First-principles data

## Y2Co4AlGa3 (Amm2)
MACE-MPA-0 (machine-learned potential) results
lowest zone-center optical phonon frequency (negative if imaginary): 68.72 cm^-1

## Cu2 Mo1 Se4 (I-42m), +2.4% shear deformation between [100] and [001]
HSE06 hybrid DFT results
computed direct band gap: 1.805 eV
median of the energy distribution of optical transitions: 4.180 eV

## K4EuP2S8 (Ibam)
r2SCAN+rVV10 shifted to the HSE06 gap results
static index of refraction (electronic only): 1.98
optical permittivity ε_opt: 3.91
index of refraction n for 589 nm light: 2.05
double refraction at long wavelengths: 0.049
birefringence at 589 nm: 0.067
photon energy hν at the 1 per micron onset of direct absorption: 2.67 eV

## Rb2Mn3Se4 (Ibam), at 300 K
r2SCAN+rVV10 results
median phonon mean free path for heat conduction: 14 nm
median heat-carrier speed: 1.6 km s⁻¹
median heat-carrier lifetime: 9.1 ps

## Cd1 Ge1 Li2 Se4 (Pmn21), temperature: 300
Boltzmann equation in PET-MAD, on a structure that the potential relaxed and DFT didn't results
mean lattice thermal conductivity κL at 300 K (BTE, machine learning potential): 3.44 W/(m·K)
κL along the highest-κL direction (BTE, MLIP, 300 K): 4.08 W/(m·K)
lattice thermal conductivity along the least conductive direction at 300 K (BTE, machine-learned potential): 2.37 W/(m·K)
κph anisotropy ratio (max/min, 300 K, MLFF + BTE): 1.72
isotopically pure mean κL at 300 K (MLIP, BTE): 3.53 W/(m·K)
mean frequency-normalised phonon linewidth at 300 K from MLIP-based Boltzmann transport: 1.50 %

## Pt2ZnPb2 (P-3m1), on the lattice of Pt2ZnGa2
r2SCAN meta-GGA results
N(E) within ~0.2 eV of EF: 0.381 states/eV per atom
elastic constant C11: 341.0 GPa
elastic constant C12: 341.4 GPa
elastic constant C13: 291.5 GPa
elastic constant C33: 538.1 GPa
elastic constant C44: 59.71 GPa

## Co1 O4 P1 (C2221)
r2SCAN+U results
net spin moment: 0.0 μ_B/atom

## In4 Mg3 Sn1 (C2/m)
r2SCAN meta-GGA results
DOS at the Fermi level (SOC included): 0.39 per eV per atom

## Cd2Hg2SSe3 (R3m)
Stillinger-Weber (force field) results
K0: 54 GPa

## Mn1 Te6 Ti2 (P-3m1)
r2SCAN+rVV10 results
product of resistivity and electron mean free path along the least favourable axis: 90.0 ×10⁻¹⁶ Ω m²
transport spin polarization Pt: 28 %

## HfSnS4, P substituting for S (next to 1 Hf and 2 Sn) in a sheet, 6.25% P
DFT (PBEsol) results
net spin magnetic moment per cell: 1 Bohr magnetons
largest atomic spin magnetic moment: 0.445 Bohr magnetons

## Al1 Mn1 Sr2 Te5 (Cmc21)
r2SCAN+rVV10 results
V/N: 32 Å³/atom